| Compound | Space group | Method | Result |
|---|---|---|---|
| calcium tin sulfide CaSn2S5 | P-1 | HSE06 | volume of the unit cell 392.6 Å³; number of atoms in the cell 16; volume per atom 24.54 Å³ |
| intermetallic Fe2PdPtNi4 | Pmm2 | PBEsol | unit cell volume 94.96 Å³; number of formula units Z 1 |
| Mg4STe3 | R3m | vdW-DF-cx | conventional cell volume (hexagonal axes, 24 atoms) 756.5 Å³ |
| copper tin arsenide CuSn2As3 | Cc | r2SCAN+SOC | unit-cell volume 613.2 Å³; number of atoms in the cell 24 |
| TaO(PO4) | P4/n | r2SCAN | cell volume V (14 atoms) 166.2 Å³; volume per atom 11.87 Å³ |
| strontium chromium ruthenium oxide Sr2CrRuO6 | Cmc2_1 | r2SCAN | cell volume (Z = 4) 492.4 Å³ |
| Hg2Mg2Se3Te | P-4m2 | PET-MAD-S 1.6 (machine-learned potential) | unit cell volume 235.1 Å³; number of atoms in the cell 8; volume per atom 29.39 Å³ |
| CrB-type TaB | - | PBEsol | cell volume V 88.80 Å³; number of atoms in the cell 8 |
| intermetallic Zr2TiZn3 | P4/mmm | HSE06 | unit-cell volume (Z = 1) 104.5 Å³ |
| BaTeSe | Amm2 | r2SCAN+rVV10 | unit-cell volume (Z = 4) 405.4 Å³ |
| zirconium titanium vanadium nitride Zr6TiVN2 | Cm | PET-OMat-S (machine-learned potential) | volume of the conventional unit cell 359.2 Å³; number of atoms in the cell 20 |
| potassium tin selenide K4SnSe4 | P-43n | r2SCAN+rVV10 | volume of the unit cell (Z = 8) 2430 Å³ |